{"compound": "Fe3Co2Ga", "space_group": "P4/mmm", "method": "DFT-r2SCAN", "volume of the conventional unit cell (12 atoms) [Å³]": 141.1, "volume per atom [Å³]": 11.76}
{"compound": "TbRu2Ge2", "space_group": "I4/mmm", "method": "DFT-PBE", "cell volume V (10 atoms) [Å³]": 180.0}
{"compound": "VTi3S4Te4", "space_group": "P3m1", "method": "rVV10", "volume of the conventional unit cell [Å³]": 284.7, "number of atoms in the cell": 12}
{"compound": "HgCl2", "space_group": "Pnma", "method": "PET-MAD (a learned potential that was trained on r2SCAN), at its own relaxed structure and not DFT's", "volume of the unit cell [Å³]": 343.9, "number of formula units Z": 4}
{"compound": "Au8ZnAl2", "space_group": "C2/m", "method": "DFT-r2SCAN", "volume of the unit cell [Å³]": 382.1, "number of formula units Z": 2, "volume per atom [Å³]": 17.37}
{"compound": "BaPd2P2", "space_group": "P4/mmm", "method": "DFT-PBE", "unit cell volume (5 atoms) [Å³]": 106.8}
{"compound": "Li2BeO2", "space_group": "Pbcn", "method": "DFT-r2SCAN", "unit-cell volume [Å³]": 152.6, "number of formula units Z": 4}
{"compound": "C15 HfZn2", "space_group": "Fd-3m", "method": "PET-MAD-S 1.6 (machine-learned potential)", "unit cell volume [Å³]": 382.6, "number of atoms in the cell": 24}
{"compound": "CaCu2O4", "space_group": "I41/a", "method": "DFT-r2SCAN", "unit cell volume (28 atoms) [Å³]": 305.8}
{"compound": "MoFeCoGe", "space_group": "F-43m", "method": "DFT (LDA)", "volume of the unit cell (16 atoms) [Å³]": 191.5, "volume per atom [Å³]": 11.97}
{"compound": "SrBrCl", "space_group": "Cmmm", "method": "PET-MAD-S 1.6 (machine-learned potential)", "volume of the unit cell [Å³]": 435.6, "number of atoms in the cell": 12}
{"compound": "2H-Au", "method": "DFT-r2SCAN", "conventional cell volume (2 atoms) [Å³]": 35.19}
{"compound": "ordered WTaS2.5Se1.5", "space_group": "P3m1", "method": "PBE+D3(BJ)", "volume of the conventional unit cell (12 atoms) [Å³]": 227.7, "volume per atom [Å³]": 18.98}
{"compound": "Sr2Sn4SbAs3", "space_group": "Cm", "method": "mBEEF", "volume of the conventional unit cell [Å³]": 581.5, "number of formula units Z": 2}
{"compound": "Mg2HgO3", "space_group": "Cmcm", "method": "DFT-r2SCAN", "volume of the unit cell (Z = 4) [Å³]": 273.6}
{"compound": "As10Te3", "space_group": "R-3m", "method": "rev-vdW-DF2", "volume of the conventional unit cell (hexagonal axes) [Å³]": 937.7, "number of atoms in the cell": 39}